DFT results

Formula; Space group; Case; Method; Result
Y2HfN3; I4/mmm; -; r2SCAN; "absorption cross section per unit volume of a small sphere in water from 400 to 700 nm 11 μm²/μm³; absorption cross section per unit volume of a small sphere in water from 700 to 1350 nm 35 μm²/μm³"
Ba2Pd6InP; #166; -; r2SCAN; "lightness in the CIE L*a*b* color space 76; CIE 1976 a* coordinate -2; b* -1; CIELAB chroma C* 2"
Y2FeCo3Si4; #115; -; r2SCAN; "electric field gradient Vzz at Y -3.51 ×10²¹ V/m²; electric field gradient asymmetry η at the yttrium nucleus 0.17; electric field gradient Vzz at Fe -0.90 ×10²¹ V/m²; electric field gradient asymmetry η at the iron nucleus 0.00"
Ga7WSi8O28; #1; (10-1)-oriented surface; r2SCAN; surface energy γ 1.20 J/m^2
C3H16F7N; #173; -; r2SCAN+rVV10 shifted to the HSE06 gap; "direct absorption edge (α = 1 μm⁻¹) 9.72 eV; calculated excess of the optical onset over the energy gap 0.25 eV; direct absorption edge (α = 10 μm⁻¹) 10.56 eV; α at 589 nm (direct transitions only) 0.00 per μm; ideal solar conversion efficiency of a 0.5 micron thick PV cell without phonon-assisted absorption 0.0 %"
D019 Ti3In; P63/mmc; -; r2SCAN; "second-largest principal plasma energy ħω_p as a fraction of the largest 0.67; solar absorption efficiency of a flat surface 42 %; daylight transmittance at a film thickness of 200 nm 0.00 %; plasmonic quality factor −ε1/ε2 at 555 nm 0.00; reflectance (555 nm) 49 %; reflectivity difference ΔR between polarisations at λ = 555 nm 2 points"
t-Se; -; substitutional F impurity; HSE06; "charge-state transition level (0/1+) referenced to the VBM 0.37 eV; charge-state transition level (0/1+) under the CBM 1.20 eV; charge-state transition level (1-/0) referenced to the VBM 0.96 eV; charge-state transition level (1-/0) under the CBM 0.61 eV"
Zr3Al5; #47; -; r2SCAN; D(EF) 0.44 per eV per atom
C16H10Br2F4N6O2; #2; -; r2SCAN+rVV10 shifted to the HSE06 gap; "RI at 589 nm (vibration direction 45° from a) 1.56; refractive index at 589 nm in a direction 24° from the b axis 1.83; refractive index at 589 nm for light polarized in a second direction, also 45° from a 1.99"
Sr4SnO6; #167; -; r2SCAN; "average QTAIM charge of Sr 1.57 e; average QTAIM charge of Sn 2.39 e; average QTAIM charge of O -1.45 e"
AgNi2F6; #2; -; r2SCAN+U; "elastic modulus c44 29.8 GPa; elastic modulus c55 24.7 GPa; elastic modulus c66 12.7 GPa; elastic modulus c14 -1.0 GPa; elastic modulus c15 7.2 GPa; elastic modulus c16 -0.7 GPa"
BeCdSn2As4; #82; -; r2SCAN+rVV10 and r2SCAN; average LO phonon energy 27 meV